Simulation summary

## K3Au3Br8 (space group C2/c)
r²SCAN+rVV10 results
cell volume: 1693 Å³
number of formula units Z: 4

## HfNbN2 (space group P4/mmm)
r2SCAN results
unit cell volume: 44.64 Å³
number of atoms in the cell: 4

## GdCu3Ga2 (space group Cmmm)
r2SCAN results
unit-cell volume (Z = 2): 187.6 Å³

## rutile VO2 (space group P42/mnm)
PBEsol results
conventional cell volume: 57.84 Å³
number of atoms in the cell: 6
volume per atom: 9.641 Å³

## CsRbH2I4 (space group I422)
PET-OMat-S (machine-learned potential) results
volume of the unit cell: 687.1 Å³
number of formula units Z: 2

## Y2HfGeTe6 (space group C2/m)
r²SCAN+rVV10 results
volume of the conventional unit cell: 648.6 Å³
number of atoms in the cell: 20

## FePt2Ni (space group Pmmm)
PBEsol results
unit cell volume: 52.44 Å³
number of atoms in the cell: 4

## YFe2Al2B (space group P4/mmm)
r2SCAN results
unit cell volume (Z = 1): 88.02 Å³

## CrHfO5 (space group C2)
r²SCAN+rVV10 results
cell volume V (Z = 4): 356.7 Å³
volume per atom: 12.74 Å³

## KLuS2 (space group P63/mmc)
r2SCAN results
unit cell volume: 197.7 Å³
number of formula units Z: 2

## In2BAs2Sb (space group Imm2)
LDA results
volume of the unit cell: 287.7 Å³
number of atoms in the cell: 12
volume per atom: 23.98 Å³

## CaPdLiZn (space group R3m)
r²SCAN+SOC results
unit-cell volume (hexagonal axes, Z = 3): 244.6 Å³
volume per atom: 20.38 Å³

## SnSiGe2 (space group P3m1)
PBEsol results
volume of the unit cell: 99.71 Å³
number of formula units Z: 1

## La3Ni3Si (space group C2/m)
r2SCAN results
unit-cell volume (28 atoms): 615.2 Å³

## Hg2Zn2S3Te (space group P3m1)
PBE results
unit cell volume: 205.5 Å³
number of formula units Z: 1

## Fe2Si3 (space group P-3m1)
r2SCAN results
cell volume V: 58.15 Å³
number of formula units Z: 1
volume per atom: 11.63 Å³

## Ca2AlSn3Ge4 (space group Cm)
PBEsol results
unit cell volume (20 atoms): 488.9 Å³

## Zr2RuOsFe2Sn2 (space group P-42m)
r²SCAN+rVV10 results
volume of the conventional unit cell: 252.7 Å³
number of atoms in the cell: 16
volume per atom: 15.79 Å³

## SrCa2SnO (space group P4/mmm)
PBEsol results
volume of the conventional unit cell (Z = 1): 116.9 Å³
volume per atom: 23.38 Å³

## Pb3AsPO8 (space group R3m)
LDA results
unit cell volume (hexagonal axes): 522.1 Å³
number of atoms in the cell: 39
volume per atom: 13.39 Å³

## ScTi5N6 (space group C2/m)
PBEsol results
unit cell volume: 229.5 Å³
number of formula units Z: 2

## SbAsTe3 (space group Pnma)
r²SCAN+D4 results
unit cell volume: 650.6 Å³
number of formula units Z: 4

## AlInGa4Te3S3 (space group Cm)
PET-OMat-S+D3(BJ) (machine-learned potential) results
unit cell volume: 614.2 Å³
number of atoms in the cell: 24
volume per atom: 25.59 Å³

## Al5GaNP3As2 (space group Pm)
r2SCAN results
unit cell volume: 230.8 Å³
number of formula units Z: 1
volume per atom: 19.24 Å³